Compound	Space group	Method	Distance from hydrogen to the furthest atom in its first coordination sphere [Å]
C₁₁H₇AuIN	P-1, No. 2	r2SCAN+D3(BJ)	1.084